{"compound": "wurtzite CdO", "space_group": "P63mc", "method": "PBEsol", "min. optical phonon freq. at Γ (imag. as negative) [1/cm]": 54.57}
{"compound": "Se2Te2WZr", "space_group": "P2/m, #10", "method": "rVV10", "min. optical phonon freq. at Γ (imag. as negative) [1/cm]": 51.20}
{"compound": "β-mercury sulfide", "system": "biaxially strained by +3% in the (001) plane, cell otherwise fixed", "method": "r²SCAN", "min. optical phonon freq. at Γ (imag. as negative) [1/cm]": 126.1}
{"compound": "IrRhSe6Sr", "space_group": "P312, #149", "method": "HISS", "min. optical phonon freq. at Γ (imag. as negative) [1/cm]": -76.51}
{"compound": "Ta2VSi6", "space_group": "C222", "method": "PBEsol", "min. optical phonon freq. at Γ (imag. as negative) [1/cm]": 117.4, "electron-phonon coupling constant λ": 0.358, "electron mean free path λ (300 K) [nm]": 6.331}
{"compound": "A15 Cr3Pt", "space_group": "Pm-3n", "system": "at 4.5 GPa", "method": "PET-MAD-S 1.6 (machine-learned potential)", "min. optical phonon freq. at Γ (imag. as negative) [1/cm]": 36.30}
{"compound": "CaPd3Ge", "space_group": "P4mm", "method": "PBEsol", "min. optical phonon freq. at Γ (imag. as negative) [1/cm]": 97.98, "phonon-limited basal-plane resistivity at 300 K [μΩ·cm]": 10.60, "c-axis resistivity due to electron-phonon scattering at 300 K [μΩ·cm]": 6.888, "electron-phonon coupling constant λ": 0.165, "electron mean free path λ (300 K) [nm]": 23.30}
{"compound": "Y2RuSi", "space_group": "Amm2", "method": "PBEsol", "min. optical phonon freq. at Γ (imag. as negative) [1/cm]": 96.55, "electron-phonon coupling constant λ": 0.389, "electron mean free path λ (300 K) [nm]": 4.149}